When Be at the Si position (Be_{Si}) in zinc blende SiC is calculated with DFT-HSE06 (remark: further charges may be stable), the zero-phonon line for hole capture in charge state -2 is 1.28 eV, the Franck–Condon relaxation energy on hole trapping by the -2 charge state is 0.43 eV, the average phonon energy for hole capture in charge state -2 is 50 meV, the lower bound on the HR factor for hole capture at charge -2 is 8.6, the classical hole capture barrier from the configuration coordinate diagram (initial charge -2) is 0.41 eV and the Eem (radiative h⁺ capture, initial charge -2) is 0.84 eV.